Calculated properties

Formula, Space group, System, Functional, Remark, Result
InZn13, Fm-3c, -, DFT-r2SCAN, -, bare Drude plasma energy 3.91 eV; lowest plasmon energy ħω_pl 11.82 eV; quasi-static Q_LSPR (−ε_1/ε_2) at 633 nm 0.69; percentage of solar radiation absorbed by an opaque slab 24 %; fraction of daylight transmitted by a 10-nm-thick film 7 %; avg. Im ε_inter for λ from 800 to 2500 nm 80
Au(001) on rhombohedral perovskite-type LaAlO3(10−10), -, -, r2SCAN+rVV10 with HSE06 band edges, -, E_c − E_F at the interface 2.30 eV
AgCl6Cs2Lu, Fm-3m, "neutral Lu vacancy (V_Lu), 40 atoms/cell", DFT-r2SCAN, -, total magnetization of the cell 3 μ_B; maximum local spin moment 0.383 μ_B
BeSeO3·H2O, P2_12_12_1, "native Be interstitial (Be_i), at the defect's most favorable μ limit", r2SCAN with HSE06 band edges, -, defect formation energy of the 0 charge state for E_F at the valence band edge 3.89 eV; defect formation energy of the -1 charge state for E_F at the valence band edge 8.10 eV
AuCoS2, R-3m, 600 K, DFT-r2SCAN, -, lattice thermal conductivity (k_L) 14 W/m-K; lattice thermal conductivity κ_pure of isotopically pure material 14 W/m-K; κ_lat (grain size 100 nm) 9.4 W/m-K; thermal diffusivity α (lattice only) 5.9 mm²/s; heat capacity at constant volume (C_v) 2.36 MJ/(m³ K); specific-heat-weighted anharmonic phonon linewidth in percent of frequency 5.6
N2ScY, Pmmn, -, r2SCAN+rVV10, -, directionally averaged hole effective mass (harmonic mean) 0.366 m0
glassy NbGeZrOx (Nb:Ge:Zr = 72:14:14), -, -, r2SCAN+rVV10, a learned potential made the glass, mass density 4.349 g/cm3; E-modulus 72.816 GPa; ⟨CN_cation⟩ 5.472; bond length averaged over all bonds 1.957 Å; energy of formation ΔE_f -2.792 eV atom⁻¹
AgMoO6Sr2, P2_1/c, -, DFT-r2SCAN, -, m*_DOS (electrons) 1.9 m0; effective density of states in the conduction band at 300 K 6.5e+19 cm^-3; spacing of the two lowest conduction bands in the spin channel of the CBM 0.00 eV; hole effective mass m_h* 2.1 m0; hole density-of-states effective mass 5.2 m0; effective density of states at the valence band edge at 300 K 3e+20 cm^-3
FrCeS2, R-3m, -, r2SCAN+rVV10, -, average volume of francium atoms by Bader partitioning 40.7 Å³; average volume of cerium atoms by Bader partitioning 20.9 Å³; average volume of sulfur atoms by Bader partitioning 33.8 Å³
Nb4RhS8, P6_3/mmc, -, DFT-r2SCAN, -, R at λ = 450 nm 40 %; R at λ = 550 nm 34 %; R at λ = 633 nm 37 %; R at λ = 650 nm 37 %
MgZnTe2, P-4m2, -1.2% uniaxial strain along [001], DFT-PBEsol, without LO-TO splitting, maximum zone-center phonon frequency (no LO-TO splitting) 274 cm⁻¹
HLuSe, P-6m2, -, r2SCAN shifted to the HSE06 gap, -, theoretical onset energy in excess of the band gap E_g 0.55 eV; threshold energy for direct absorption of 10 per micrometer 3.81 eV; direct-transition absorption coefficient α(589 nm) 0.00 per μm; ideal solar cell efficiency for a 0.5 μm thick absorber with direct absorption only 6.3 %